First-principles data

Within LDA, CrSBr (Pmmn) (spins alternating (010) planes) (remark: doubtful: it includes the strain energy of another functional's geometry) is found to have an energy relative to the FM-initialized state of 65.69 meV per Cr atom.